First-principles data

Gd₃Y₁₃O₂₄ (gadolinium yttrium oxide) [P1, No. 1] by r2SCAN → lowest Γ-point optical vibrational wavenumber 104 1/cm
CaRu₂O₆ (calcium ruthenium oxide) [P3̄1m, No. 162], temperature: 300 K by r2SCAN → phonon frequency below which 50% of the heat is carried 81 1/cm, phonon frequency below which 90% of the heat is carried 191 1/cm
1L-MoSe₂ contacted by Ag(111) by r²SCAN+rVV10 → unrelaxed separation energy per unit area 0.711 J/m², sheet-to-surface distance 2.76 Å, WF of the contact 4.52 eV, ΔE_vac on adding the sheet -0.274 eV
FeNiB (iron nickel boride) [Ima2, No. 46] by r2SCAN → shear modulus 107 GPa, E 281 GPa, Poisson's ratio (μ) 0.31, volumetric mass density 7.80 g/cc, inverse volume compressibility 251 GPa, elastic anisotropy (universal index) 0.27
CuPt₂S₄ (copper platinum sulfide) [P2/m, No. 10] by r²SCANh → theoretical smallest valence-to-conduction band separation at the same k-point 1.32 eV, theoretical fundamental gap including spin–orbit effects 0.88 eV, volumetric mass density 7.74 g/cc, signed distance to the hull of all other phases (positive above) -8 meV/atom
InGaBAlSb4 [Pm] by PBEsol → transverse acoustic velocity vT in polycrystalline form 2.345 km/s, Debye temperature (elastic) 258.4 K
Ba2In3Ga4Sn [P-4m2] by r2SCAN → ε″ (interband, 0.5 eV) 42, ε″ (interband, 0.75 eV) 34, ε″ (interband, 1 eV) 29, ε″ (interband, 1.25 eV) 27, ε″ (interband, 1.5 eV) 27, ε″ (interband, 2 eV) 25
C₁₆H₁₃NO₆W [P1̄, No. 2] by r²SCAN+rVV10 → 2p orbital population per N atom (occupied states) 2.8, normalized first moment of the occupied N 2p projected density of states about the VBM -5.54 eV, 1s orbital population per H atom (occupied states) 0.7, normalized first moment of the occupied H 1s projected density of states about the VBM -5.83 eV, 5d orbital population per W atom (occupied states) 5.1, normalized first moment of the occupied W 5d projected density of states about the VBM -2.14 eV
CsKTcF₆ (cesium potassium technetium fluoride) [P3̄1c, No. 163] by r2SCAN → local magnetic moment on Tc 1.74 μ_B, local magnetic moment on F 0.07 μ_B
Pt₂Si₃ (platinum silicide) [P6₃/mmc, No. 194] by r2SCAN → nearest-neighbour bond length d(Pt–Si) 2.42 Å
YMnGaO₅ (yttrium manganese gallium oxide) [Pbam, No. 55] by HSE06 → theoretical band gap 3.8 eV
intermetallic ThZr₂ [P6/mmm, No. 191] by r²SCAN+rVV10 → average volume per atom 27 Å^3/atom
Ca4PtCu3 [Pmm2] by r2SCAN → colour parameter L* 80, CIELAB a* -2, b* (CIELAB color) 7, C* 7
intermetallic TiCrFeAl [F4̄3m, No. 216] by r2SCAN → magnetic moment 0.8 μB per atom
intermetallic Ru₂NiSn₃ [Cmmm, No. 65], at the lattice parameters of Fe₂NiSn₃ by BEEF-vdW → magnetic moment 0.2 μB per atom
HfGeTe4 [Cmc21], at 600 K by r²SCAN+rVV10 → wavenumber below which modes carry 50% of the heat in a polycrystal with 100 nm grains 38 1/cm, wavenumber below which modes carry 90% of the heat in a polycrystal with 100 nm grains 81 1/cm
Mg₃Zr₄N₇ (magnesium zirconium nitride) [Cmmm, No. 65] by PBEsol → formation enthalpy -1.6 eV/atom
NaMoF6 [C2/m] by r²SCAN+U → distance to the convex hull 0.0 meV/atom, volumetric mass density 2.91 g/cc
PtPdTe₄ (platinum palladium telluride) [P3̄m1, No. 164] by r2SCAN → electrical resistivity at 300 K 28 μΩ cm
ZnSiN2 [R-3m] by PBEsol → lowest Γ-point phonon frequency excluding acoustic modes (imaginary reported as negative) 94.47 1/cm, orientationally averaged electronic relative permittivity εr,∞ 6.739, lattice thermal conductivity at room temperature, averaged over x, y and z 12.55 W m⁻¹ K⁻¹, in-plane (⊥ c) lattice thermal conductivity at room temperature 16.15 W m⁻¹ K⁻¹, isotropic average of the lattice thermal conductivity tensor at room temperature in the absence of isotopic disorder 12.82 W m⁻¹ K⁻¹, long-wavelength index of refraction (isotropic average) 2.596 [experiment: ZnSiN2 (Pna21): refractive index = 2.18 (film, at 676.4 nm, in the basal plane, TM guided mode, assumed to be n_y)]
lithium hexafluorogermanate [P4₂/mnm, No. 136] by r2SCAN → F_vib(50 K) 62 meV/atom, F_vib(100 K) 61 meV/atom, F_vib(200 K) 52 meV/atom, F_vib(298 K) 36 meV/atom, F_vib(600 K) -51 meV/atom, F_vib(1000 K) -222 meV/atom
Li₂MoBr₆ (lithium molybdenum bromide) [R3̄, No. 148] by r²SCAN+U+rVV10 → distance to the convex hull 32 meV/atom, volumetric mass density 4.27 g/cc
K₂MnSe₂ (potassium manganese selenide) [Ibam, No. 72] by r²SCAN+rVV10 → magnetic moment 0.0 μB per atom
Cu5In [C2/m] by r2SCAN → theoretical band gap 0.0 eV